## SrCaZn2Bi4 in I4mm
r2SCAN+rVV10 results
average QTAIM atomic volume of Sr: 20.5 Å3
average QTAIM atomic volume of Ca: 15.4 Å3
average QTAIM atomic volume of Zn: 18.6 Å3
average QTAIM atomic volume of Bi: 38.1 Å3

## calcium iron silver oxide Ca2FeAgO6 in R-3, on the lattice of Sr2FeAgO6
DFT (PBEsol) results
average nearest-neighbour interatomic distance: 1.993 angstrom
average Ca-site bond length (9 nearest neighbors): 2.627 angstrom

## AlTeSe4 in P2/m
r2SCAN+rVV10 results
computed E_g^SOC: 0.00 eV

## palladium platinum phosphide PdPt5P in P4/mmm
DFT (r2SCAN) results
bulk modulus: 237 GPa

## alpha-quartz SiO2 in P3221, Al on Si's site next to interstitial Cu
DFT (r2SCAN) results
(+1/0) level relative to the valence band maximum: 1.80 eV

## scandium telluride Sc8Te in P-62m
DFT (r2SCAN) results
enthalpy of formation: -0.30 eV per atom

## CoNiB2 in Amm2, at 8 GPa
hybrid DFT (HSE06) results
volume: 7.5 Å^3/atom

## MgHfNi4 in F-43m
DFT (r2SCAN) results
elastic tensor component C11: 252 GPa
elastic tensor component C12: 133 GPa
elastic tensor component C44: 95.8 GPa

## In2Al2NSb3 in P3m1
DFT (r2SCAN) results
lowest q = 0 optical phonon frequency ν_opt (minus sign if imaginary): 31.15 cm⁻¹

## intermetallic NiPt in Pm
DFT (r2SCAN) results
electronic DOS at the Fermi energy: 0.77 per eV per atom

## reedmergnerite (NaSi3BO8), p-type transport
r2SCAN+SOC results
remark: The holes are so heavy that they may hop rather than move in bands, which the calculation assumes
absolute Seebeck coefficient S(T = 900 K) at doping level N = 1e+18 cm⁻³: 845 μV K⁻¹
absolute Seebeck coefficient S(T = 900 K) at doping level N = 1e+19 cm⁻³: 646 μV K⁻¹
absolute Seebeck coefficient S(T = 900 K) at doping level N = 1e+20 cm⁻³: 448 μV K⁻¹
absolute Seebeck coefficient S(T = 900 K) at doping level N = 1e+21 cm⁻³: 253 μV K⁻¹

## ordered K0.8Na0.2At in R-3m, (11-20) facet, 10.0 Å film
r2SCAN+rVV10 results
surface electron affinity χ: 2.08 eV

## ordered In0.8Ga0.2P in I-4, -3% uniaxial strain along [100]
DFT (PBEsol) results
lowest q = 0 optical phonon frequency ν_opt (minus sign if imaginary): 75.62 cm⁻¹

## face-centered cubic Pd(111) deposited on foordite SnNb2O6(100)
r2SCAN+rVV10 with HSE06 band edges results
remark: this method failed a lab check: a barrier's change between two metals on one substrate
electron barrier height: 1.28 eV
hole barrier height: 1.20 eV

## ScSbSe3 in R3m, 2D sheet, 1 layer
rev-vdW-DF2 results
enthalpy of formation: -0.92 eV per atom

## LaPoCl in P4/nmm
r2SCAN+rVV10 shifted to the HSE06 gap results
ordinary index n_o at 589 nm (E ⊥ c): 3.55
c-axis refractive index at 589 nm: 3.22

## intermetallic Co8Pd in I4/mmm
DFT (r2SCAN) results
L* (CIELAB colour): 84

## intermetallic Sr4PdAu in C2/c
r2SCAN+rVV10 results
strontium 4d density of states at the Fermi energy per eV per strontium atom: 0.68
palladium 4d density of states at the Fermi energy per eV per palladium atom: 0.051
gold 5d density of states at the Fermi energy per eV per gold atom: 0.024

## face-centered cubic Ag(110) deposited on hexagonal BeO(10-10)
r2SCAN+rVV10 with HSE06 band edges results
remark: this method failed a lab check: a barrier's change between two metals on one substrate
electron barrier height: 4.85 eV
hole barrier height: 4.75 eV

## rubidium praseodymium bismuth selenide Rb3PrBi2Se6 in C2/m
r2SCAN+rVV10 results
average QTAIM atomic volume of Rb: 28.6 Å3
average QTAIM atomic volume of Pr: 21.1 Å3
average QTAIM atomic volume of Bi: 24.1 Å3
average QTAIM atomic volume of Se: 38.2 Å3

## barium palladium telluride BaPdTe in F-43m
DFT (LDA) results
harmonic average of the effective mass of holes over crystal directions: 0.146 m_e

## magnesium chromium tantalum oxide Mg2CrTaO6 in P2_1/m
r2SCAN+U results
maximum sphere-projected spin moment: 2.44 Bohr magnetons
total energy of the lowest non-AM ordering minus that of the lowest AM ordering: -2.7 meV per magnetic atom

## ScNiAl4 in Cmcm
DFT (r2SCAN) results
unscreened Drude plasma frequency ħω_p: 4.28 eV
minimum Drude plasma frequency over polarization directions: 2.66 eV
lowest plasmon energy: 15.89 eV
solar-weighted absorptance of an optically thick sample: 38 %
VLT (10 nm film): 16 %
spectral width of the indefinite-permittivity range: 0.00 eV

## cubic TaN(100) grown on tetragonal Cu2CdSiTe4(001)
r2SCAN+rVV10 results
remark: this method failed a lab check: work of separation
W_sep: 0.93 J/m²